First-principles data

According to HSE06, K3In2Br5 [I4/mmm, #139] (+3.38% [110]/[001] shear strain) has a lowest optical phonon at the zone centre (negative if imaginary) of 16.11 cm⁻¹. At the r2SCAN level, KTO (KTaO3) [Pm-3m, #221] shows a shear modulus of 135 GPa, a Young's modulus of 334 GPa, a Poisson ratio of 0.23, a density of 7.01 g/cm³, a hydrostatic bulk modulus of 209 GPa and a universal anisotropy index of 0.39. Experiment gives it a shear modulus of 124 GPa, a Young's modulus of 316 GPa, a Poisson's ratio of 0.27, a density of 7.022 g/cm³ (cubic perovskite, calculated from crystal structure) and a bulk modulus of 230 GPa. According to r²SCAN+rVV10, Fm-3m Au(111) on I4/mmm Bi2O2Se(103) has a shortest distance across of 2.39 Å. According to r²SCAN+U+rVV10, Mg4NiO4(OH)2 [P-3m1, #164] has an exfoliation energy of 32.4 meV/Å², an exfoliation energy of 19 meV/atom, an exfoliation energy from a better stacking of 40.4 meV/Å², a layer ionisation energy of 3.11 eV and a layer electron affinity of 0.58 eV. At the r2SCAN level, X1-thulium oxyorthosilicate (evaluated at temperature T = 300 K) shows a cubic forces at classical thermal displacements percent of harmonic of 13, a four phonon percent of heat carrying phonons scattering of 6 and a tunnelling percent of conductivity of 12. According to r2SCAN, Pd5Cu3 [P4/mmm, #123] has a density of states within about 0.2 eV of the Fermi level of 0.946 states/eV per atom. According to r2SCAN, AuRhF6 [R-3, #148] (evaluated at temperature T = 300 K) has a lattice thermal conductivity (a) of 5.4 W/(m K), a lattice thermal conductivity (b) of 5.4 W/(m K) and a lattice thermal conductivity (c) of 7.4 W/(m K). According to isotropic Eliashberg theory in PBEsol, TiNb2S6 [P-3m1] has a superconducting temperature by isotropic Eliashberg theory of 13.7 K. At the r2SCAN level, Ti4V2Mo [R-3m, #166] shows an absorption of a small sphere in water (400 to 700 nm) of 14 μm²/μm³ and an absorption of a small sphere in water (700 to 1350 nm) of 4.0 μm²/μm³. At the r²SCAN+D4 level, Na2Bi2O2SSe [P4mm] (+1.5% uniaxial strain along [001]) shows a lowest optical phonon at the zone centre (negative if imaginary) of -33.99 cm⁻¹, a mean electronic relative permittivity of 7.148 and a long-wavelength refractive index (mean over directions) of 2.674. At the r2SCAN level, AuO [C2/c, #15] shows a bulk modulus of 76 GPa. According to r²SCAN+rVV10, Ca4Bi3 [I-43d, #220] has a field gradient Vzz (Ca) of -0.51 ×10²¹ V/m², a field gradient's asymmetry (Ca) of 0.00, a quadrupole coupling size (Ca) of 0.506 MHz, a highest NQR line (Ca) of 0.109 MHz, a field gradient Vzz (Bi) of 11.7 ×10²¹ V/m² and a field gradient's asymmetry (Bi) of 0.00. According to r²SCAN+rVV10, a-Si19.3Ge8.3Al6.9O65.5 (remark: a learned potential made the glass; this method failed its lab check; its conductivities tend to be low) has a Allen-Feldman thermal conductivity (100 K) of 0.401 W/(m K), a Allen-Feldman thermal conductivity (150 K) of 0.534 W/(m K), a Allen-Feldman thermal conductivity (200 K) of 0.621 W/(m K), a Allen-Feldman thermal conductivity (250 K) of 0.681 W/(m K), a Allen-Feldman thermal conductivity (400 K) of 0.786 W/(m K) and a Allen-Feldman thermal conductivity (500 K) of 0.824 W/(m K). At the r²SCAN+rVV10 level, Ag2HgSnSeS3 [Cm, #8] shows a mean on site force constant (Ag) of 50 N/m, a mean on site force constant (Hg) of 63 N/m, a mean on site force constant (Sn) of 204 N/m, a mean on site force constant (Se) of 114 N/m and a mean on site force constant (S) of 123 N/m. According to r²SCAN+U, Al2V2O7 [C2/c] has a site moments (V) of 0.77 μB. At the r2SCAN level, CaIrN [P42/mmc, #131] shows a plasma frequency of 5.89 eV, a rms Fermi velocity of 8.72 ×10⁵ m/s, a resistivity times mean free path of 12.7 ×10⁻¹⁶ Ω m², a lowest plasma frequency of 2.23 eV, a highest plasma frequency of 7.04 eV and a resistivity times mean free path along best axis of 8.98 ×10⁻¹⁶ Ω m².